Computed values

| Compound | Symmetry | Case | Functional | Result | measured |
|---|---|---|---|---|---|
| PtCo₃ | I4/mmm, no. 139 | uniaxial strain ε = -3% along [001] | PBEsol+DMFT | Sommerfeld coefficient 57.40 mJ/(mol K²) | - |
| Ga₄TeSe₃ | P6₃mc, no. 186 | - | r²SCAN+rVV10 | S_vib(50 K) 44.0 J/(mol K); S_vib(100 K) 113.6 J/(mol K); S_vib(200 K) 223.2 J/(mol K); S_vib(298 K) 296.0 J/(mol K); S_vib(600 K) 432.0 J/(mol K); S_vib(1000 K) 532.8 J/(mol K) | - |
| Ru₃Th₇ | P6₃mc, no. 186 | - | r2SCAN | E above hull 0.0 meV atom⁻¹; E_coh 6.47 eV atom⁻¹; DOS(E_F) 0.92 per eV per atom; band value of the electronic specific heat coefficient 21.6 mJ/(mol K²); ρ 11.82 g cm⁻³; formation energy E_f calculated with spin–orbit coupling (SOC) -0.432 eV atom⁻¹ | formation enthalpy -505.4 kJ/mol, or -0.5238 eV/atom (hexagonal, 298 K) |
| CaHfO₃ (calcium hafnate) | R-3, no. 148 | - | PBEsol | min. optical phonon freq. at Γ (imag. as negative) 123.7 cm-1; mean linear thermal expansivity at 300 K 6.937 ×10⁻⁶ K⁻¹; Grüneisen constant γ at 300 K 1.145; C_p(300 K) 99.30 J/(mol K); entropy at 298.15 K 100.10 J/(mol K) | CaHfO3 (Pnma): linear thermal expansion coefficient 7.28 10⁻⁶/K (298 to 1273 K), standard entropy 100.5 J/(mol K) (298 K) |
| Y3Rh2 | P4/mbm | - | r2SCAN | E above hull 50 meV atom⁻¹; E_coh 5.36 eV atom⁻¹; DOS(E_F) 0.58 per eV per atom; band value of the electronic specific heat coefficient 6.90 mJ/(mol K²); ρ 6.88 g cm⁻³ | - |
| L12 Ni₃Ge | - | - | PBEsol+DMFT | Sommerfeld coefficient 7.856 mJ/(mol K²) | - |
| FeGa₃ | - | - | r2SCAN | relative volume change upon formation from the pure elements -10.42 %; formation energy (E_form) -39.76 kJ/mol; ΔE vs. competing phases -15.20 kJ/mol; modulus of elasticity in tension 187.100 GPa; modulus of hydrostatic compression 118.3 GPa; modulus of rigidity 75.7 GPa | - |
| Ga₃Pt₁₂Co | P4/mmm, no. 123 | - | r2SCAN | E above hull 21 meV atom⁻¹; E_coh 5.46 eV atom⁻¹; DOS(E_F) 0.70 per eV per atom; band value of the electronic specific heat coefficient 26.6 mJ/(mol K²); ρ 18.26 g cm⁻³; formation energy E_f calculated with spin–orbit coupling (SOC) -0.344 eV atom⁻¹ | - |